DFT results

Q: What does r2SCAN+rVV10 give for Sr3EuCl8 (I4/mmm)?
A: The bulk over shear modulus is 2.54, the longitudinal sound speed is 4.20 km/s, the transverse sound speed is 2.14 km/s, the mean sound speed is 2.39 km/s, the Debye temperature is 235 K and the minimum lattice thermal conductivity is 0.51 W/(m K).

Q: What does r²SCAN give for Mn$_3$Co (P4/mmm)?
A: The site moments (Co) is 1.74 μB.

Q: What does r²SCAN give for Mn$_2$CuSn$_2$ (Pmma)?
A: The elastic constant (C11) is 166 GPa, the elastic constant (C12) is 25.9 GPa, the elastic constant (C13) is 40.6 GPa, the elastic constant (C22) is 144 GPa, the elastic constant (C23) is 49.4 GPa and the elastic constant (C33) is 141 GPa.

Task: estimate the r2SCAN+DMFT at 600 K with no U on the anions result for KMoO$_2$ (R-3m) (double counting: following, bands: r2scan, kelvin: 600, wavelength: 633).
Answer: reflectance at 633 nm by DMFT 16 %, absorption coefficient at 633 nm by DMFT 7.5 per μm, photon energy at which an insulator's absorption reaches 5 per μm by DMFT 1.2 eV and solar absorptance of a 200 nm film by DMFT 65 %

Task: estimate the r²SCAN result for Fe8Co2Rh (C2/m).
Answer: formation energy -0.13 eV/atom

Q: What does r2SCAN+rVV10 give for the YZn (111)/Mg$_4$Ta$_2$O$_9$ (0001) interface?
A: The shortest distance across is 2.47 Å and the interface dipole is 1.36 eV.

Q: What does r2SCAN+rVV10 give for the Li$_3$Sb (110)/YPtSb (110) interface?
A: The work of separation is 1.79 J/m², the shortest distance across is 2.68 Å and the interface dipole is 0.137 eV.

Q: What does r²SCAN give for a sheet of Mn2SSe2 (two layers, parallel, Se over Se)?
A: The density of states within about 0.2 eV of the Fermi level is 0.265 states/eV per atom, the spin polarisation near the Fermi level is 99.99 % and the largest spin moment on one atom is 4.018 μB.

Q: What does r²SCAN give for Rh3Cu (I4/mmm)?
A: The shear modulus is 112 GPa and the Young's modulus is 291 GPa.

Q: What does Stillinger-Weber (force field) give for Cd$_4$Hg$_2$S$_3$TeSe$_2$ (Cm)?
A: The lowest optical phonon at the zone centre (negative if imaginary) is 52.16 cm⁻¹.

Q: What does r²SCAN give for a (10-10) slab of CoSc$_7$Cl$_{12}$ (R-3) (outermost layer Cl, subsurface Cl, a half layer of Sc$_2$Cl$_2$, ScCl, Cl, ScCl and CoSc)?
A: The tensile surface stress averaged over directions is -0.1 N/m.

Task: estimate the r²SCAN result for a (11-20) slab of La$_3$Pd$_4$ (R-3) (outermost layer 2 Pd, subsurface La).
Answer: work function 3.69 eV